DFT results

At the r2SCAN+D3(BJ)-ATM level, CaAu$_{2}$SiSTe$_{3}$ (Cm) shows a hole eff. mass (directional harmonic avg.) of 0.309 m_0. According to N12, CuAl2AsS2 (I-4m2) has a hole eff. mass (directional harmonic avg.) of 0.528 m_0, a modulus of rigidity (Hill average) of 37.89 GPa, an isotropic Young's modulus in the Voigt–Reuss–Hill (VRH) scheme of 98.56 GPa, a C11 of 150.1 GPa and a C12 of 36.55 GPa. According to r2SCAN+SOC, CsHI2 (I4/mcm) (-0.5% uniaxial strain along [100]) has a hole eff. mass (directional harmonic avg.) of 0.809 m_0, a strain-induced change in total energy of 0.034 meV atom⁻¹ and an axial stress under uniaxial loading (tensile positive) of -0.052 GPa. At the LDA level, HfPbGe2O8 (Cmm2) shows a hole eff. mass (directional harmonic avg.) of 1.741 m_0. According to HLE17, Ti$_{2}$SnPtS$_{8}$ (P3m1) has a hole eff. mass (directional harmonic avg.) of 1.933 m_0. According to rMS-RPBEl, Xe (Im-3m) (remark: doubtful) has a hole eff. mass (directional harmonic avg.) of 2.342 m_0. At the AM05 level, Sc$_{2}$O$_{2}$Se (P-3m1) shows a hole eff. mass (directional harmonic avg.) of 0.455 m_0, a modulus of rigidity (Hill average) of 73.43 GPa, an isotropic Young's modulus in the Voigt–Reuss–Hill (VRH) scheme of 186.3 GPa, a C11 of 219.8 GPa and a C12 of 92.96 GPa. According to r²SCAN, NaLiPb$_{2}$S$_{3}$ (Cm) has a hole eff. mass (directional harmonic avg.) of 1.375 m_0, a modulus of rigidity (Hill average) of 15.31 GPa, an isotropic Young's modulus in the Voigt–Reuss–Hill (VRH) scheme of 37.86 GPa, a Poisson's ratio (Voigt–Reuss–Hill average) of 0.236, a longitudinal wave velocity of the polycrystalline aggregate of 3.005 km s⁻¹ and a polycrystalline transverse sound velocity of 1.765 km s⁻¹. According to optB88-vdW, Zr$_{4}$N$_{4}$At$_{3}$Br (Fmm2) has a hole eff. mass (directional harmonic avg.) of 0.763 m_0. At the r²SCAN level, Mg$_{2}$HgO$_{3}$ (C2/c) (remark: doubtful: the gap is so narrow that the bands may be inverted) shows a hole eff. mass (directional harmonic avg.) of 0.833 m_0. At the r²SCAN level, ordered Si$_{0.125}$Ge$_{0.875}$ (P-4m2) (P = 4.5 GPa) shows a hole eff. mass (directional harmonic avg.) of 0.112 m_0. According to r2SCAN+D3(BJ)-ATM, SrZnOTe (P63mc) has a hole eff. mass (directional harmonic avg.) of 0.345 m_0.